DFT-r2SCAN run on orthorhombic InMgLa2 in No. 47 finished: resistivity times mean free path along worst axis = 24.8 ×10⁻¹⁶ Ω m²
DFT-r2SCAN run on WMo2NiB3 in Cmcm finished: resistivity times mean free path along worst axis = 16.1 ×10⁻¹⁶ Ω m²
DFT-r2SCAN run on orthorhombic Pd3La2Ge5 in No. 72 finished: resistivity times mean free path along worst axis = 42.6 ×10⁻¹⁶ Ω m²
DFT-r2SCAN run on tetragonal Al4Ni15Nb in No. 123 finished: resistivity times mean free path along worst axis = 55.9 ×10⁻¹⁶ Ω m², spin polarisation of current = 19 %
DFT-r2SCAN run on trigonal Sc2LaS3 in No. 164 finished: resistivity times mean free path along worst axis = 13.7 ×10⁻¹⁶ Ω m²
r2SCAN+rVV10 run on monoclinic Mo6CuSe6 in No. 12 finished: resistivity times mean free path along worst axis = 178 ×10⁻¹⁶ Ω m²
DFT-r2SCAN run on HfPdAg in I4mm finished: resistivity times mean free path along worst axis = 19.1 ×10⁻¹⁶ Ω m²
DFT-r2SCAN run on tetragonal Pt12Mg3Ge in No. 123 finished: resistivity times mean free path along worst axis = 14.4 ×10⁻¹⁶ Ω m²
DFT-r2SCAN run on rhombohedral RuV3Ta2 in No. 166 finished: resistivity times mean free path along worst axis = 13.0 ×10⁻¹⁶ Ω m²
DFT-r2SCAN run on tetragonal Cu4Pd8Ca in No. 139 finished: resistivity times mean free path along worst axis = 15.6 ×10⁻¹⁶ Ω m²
DFT-r2SCAN run on tetragonal Mg5LaSr4 in No. 123 finished: resistivity times mean free path along worst axis = 29.6 ×10⁻¹⁶ Ω m², spin polarisation of current = -2 %
DFT-r2SCAN run on orthorhombic GaAg2Mg2 in No. 36 finished: resistivity times mean free path along worst axis = 21.9 ×10⁻¹⁶ Ω m²
DFT-r2SCAN run on monoclinic Pu2NpCa3N6 in No. 12 finished: resistivity times mean free path along worst axis = 976 ×10⁻¹⁶ Ω m², spin polarisation of current = 100 %
DFT-r2SCAN run on Sc5Pt in C2/m finished: resistivity times mean free path along worst axis = 28.6 ×10⁻¹⁶ Ω m², spin polarisation of current = -10 %
DFT-r2SCAN run on Ti4AuGeC2 in P-6m2 finished: resistivity times mean free path along worst axis = 20.6 ×10⁻¹⁶ Ω m²
DFT-r2SCAN run on trigonal PtNiSr6 in No. 163 finished: resistivity times mean free path along worst axis = 52.5 ×10⁻¹⁶ Ω m², spin polarisation of current = 2 %